First-principles data

monoclinic Pt2Pd5La5 (C2/m, monoclinic) by r²SCAN => color coordinate L* 73, a* 4, yellowness (b*) 1, chroma (C*ab) 5
rhombohedral InAgPdLa (R3m, rhombohedral) by r²SCAN => E_f -0.59 eV/atom